DFT results

| formula | method | SR exact-exchange weight from optimal tuning [%] | position variance ⟨r²⟩ − ⟨r⟩² of the tuning Wannier function [Å²] |
|---|---|---|---|
| ordered chalcopyrite ZnSnP2 | an optimally tuned hybrid (PBE-based) | 21.4 | 3.15 |